Simulation summary

Crystal	Symmetry	Method	Distance to the convex hull [meV/atom]	Crystal binding energy relative to isolated atoms [eV per atom]	ρ_calc [g/cc]	Heat of formation with spin-orbit effects included [eV per atom]
BeCsGaI4	P21/m	r²SCAN+rVV10	52	2.82	4.53	-0.875